Calculated properties

DFT (r2SCAN) run on Zr2Co2Ge2C (No. 12) finished: hull distance = 64 meV per atom, cohesion energy = 5.73 eV/atom, density of states at the Fermi level = 0.46 per eV per atom, band-structure Sommerfeld coefficient γ_band = 7.56 mJ/(mol K²), mass density = 7.60 g/cm^3
r2SCAN+rVV10 run on SrScSb (No. 129) finished: hull distance = 60 meV per atom, cohesion energy = 3.94 eV/atom, density of states at the Fermi level = 0.62 per eV per atom, band-structure Sommerfeld coefficient γ_band = 4.38 mJ/(mol K²), mass density = 4.72 g/cm^3, formation energy E_f calculated with spin–orbit coupling (SOC) = -0.958 eV/atom
r2SCAN+rVV10 run on BiIn4Te3 (No. 139) finished: hull distance = 26 meV per atom, cohesion energy = 2.89 eV/atom, density of states at the Fermi level = 0.35 per eV per atom, band-structure Sommerfeld coefficient γ_band = 6.56 mJ/(mol K²), mass density = 7.35 g/cm^3, formation energy E_f calculated with spin–orbit coupling (SOC) = -0.308 eV/atom
DFT (r2SCAN) run on PdPt5P (No. 123) finished: hull distance = 23 meV per atom, cohesion energy = 5.35 eV/atom, density of states at the Fermi level = 0.74 per eV per atom, band-structure Sommerfeld coefficient γ_band = 12.18 mJ/(mol K²), mass density = 17.31 g/cm^3, formation energy E_f calculated with spin–orbit coupling (SOC) = -0.208 eV/atom
DFT (r2SCAN) run on HfTiMoRh (No. 216) finished: hull distance = 55 meV per atom, cohesion energy = 6.04 eV/atom, density of states at the Fermi level = 0.77 per eV per atom, band-structure Sommerfeld coefficient γ_band = 7.28 mJ/(mol K²), mass density = 10.88 g/cm^3, formation energy E_f calculated with spin–orbit coupling (SOC) = -0.513 eV/atom
DFT (r2SCAN) run on Dy2RhSi3 (P63/mmc) finished: hull distance = 0.0 meV per atom, density of states at the Fermi level = 0.25 per eV per atom, band-structure Sommerfeld coefficient γ_band = 3.60 mJ/(mol K²), mass density = 7.52 g/cm^3
DFT (r2SCAN) run on Ca2AgSn2 (No. 12) finished: hull distance = 10 meV per atom, cohesion energy = 3.34 eV/atom, density of states at the Fermi level = 0.33 per eV per atom, band-structure Sommerfeld coefficient γ_band = 3.85 mJ/(mol K²), mass density = 5.23 g/cm^3, formation energy E_f calculated with spin–orbit coupling (SOC) = -0.632 eV/atom
DFT (r2SCAN) run on SrIn4 (No. 139) finished: hull distance = 0.0 meV per atom, cohesion energy = 2.69 eV/atom, density of states at the Fermi level = 0.18 per eV per atom, band-structure Sommerfeld coefficient γ_band = 2.10 mJ/(mol K²), mass density = 6.22 g/cm^3
DFT (r2SCAN) run on La4Pd3Pt (Pmm2) finished: hull distance = 1 meV per atom, cohesion energy = 5.17 eV/atom, density of states at the Fermi level = 0.71 per eV per atom, band-structure Sommerfeld coefficient γ_band = 13.36 mJ/(mol K²), mass density = 8.70 g/cm^3, formation energy E_f calculated with spin–orbit coupling (SOC) = -0.946 eV/atom
DFT (r2SCAN) run on V6FeAl (No. 200) finished: hull distance = 49 meV per atom, cohesion energy = 4.67 eV/atom, density of states at the Fermi level = 0.62 per eV per atom, band-structure Sommerfeld coefficient γ_band = 11.60 mJ/(mol K²), mass density = 6.17 g/cm^3
DFT (r2SCAN) run on Sr2MnReN4 (No. 59) finished: hull distance = 35 meV per atom, cohesion energy = 4.99 eV/atom, density of states at the Fermi level = 0.22 per eV per atom, band-structure Sommerfeld coefficient γ_band = 4.24 mJ/(mol K²), mass density = 6.23 g/cm^3, formation energy E_f calculated with spin–orbit coupling (SOC) = -0.795 eV/atom
DFT (r2SCAN) run on Ti3Cu3C (No. 227) finished: hull distance = 14 meV per atom, cohesion energy = 5.16 eV/atom, density of states at the Fermi level = 0.76 per eV per atom, band-structure Sommerfeld coefficient γ_band = 12.53 mJ/(mol K²), mass density = 6.48 g/cm^3